Computed values

| crystal | symmetry | method | result |
|---|---|---|---|
| Mo7TeO24 | P1 | DFT (r2SCAN) | cell volume (Z = 1) 413.4 Å³ |
| FeRhNi6 | Fmmm | MACE-MPA-0 (machine-learned potential) | cell volume V (Z = 4) 369.7 Å³ |
| Nb5N6 | P63/mcm | DFT (r2SCAN) | cell volume V (22 atoms) 244.6 Å³ |
| Ni6GeSi5 | Pm | SevenNet-0 (machine-learned potential) | unit-cell volume (12 atoms) 143.8 Å³ |
| Nowotny–Juza lithium zinc phosphide | - | PET-MAD-S 1.6 (machine-learned potential) | conventional cell volume (Z = 4) 186.2 Å³; volume per atom 15.51 Å³ |
| SrRu2SiAs | I4mm | hybrid DFT (HSE06) | unit cell volume 184.5 Å³; number of formula units Z 2 |
| KSrNbVO6 | Fddd | DFT (r2SCAN) | cell volume V 1931 Å³; number of atoms in the cell 160; volume per atom 12.07 Å³ |
| VPtSi | Pnma | DFT (r2SCAN) | unit cell volume (12 atoms) 172.8 Å³; volume per atom 14.40 Å³ |
| RbPt2IrSe6 | P-31m | r2SCAN+rVV10 | volume of the unit cell (10 atoms) 286.5 Å³ |
| ordered Ca2AsCl0.5I0.5 | R-3m | r2SCAN+D3(BJ)-ATM | unit cell volume (hexagonal axes, 24 atoms) 677.3 Å³; volume per atom 28.22 Å³ |
| MoCo2Pt | I-4m2 | DFT (r2SCAN) | unit-cell volume 104.4 Å³; number of atoms in the cell 8; volume per atom 13.05 Å³ |
| LiMnWCl6 | P312 | DFT (r2SCAN) | cell volume V (9 atoms) 208.9 Å³ |
| C13H13NO2 | P21 | r2SCAN+rVV10 | volume of the unit cell 526.6 Å³; number of atoms in the cell 58 |
| Ti5AlSn2 | I4/mcm | r2SCAN+D3(BJ)-ATM | unit cell volume (32 atoms) 568.4 Å³; volume per atom 17.76 Å³ |
| Rb2WS4 (rubidium tetrathiotungstate) | P21/m | DFT (r2SCAN) | volume of the conventional unit cell (Z = 2) 445.8 Å³ |
| Cu2HgSiS2Te2 | Fmm2 | PET-OMAD-S (machine-learned potential) | unit cell volume 734.3 Å³; number of formula units Z 4; volume per atom 22.95 Å³ |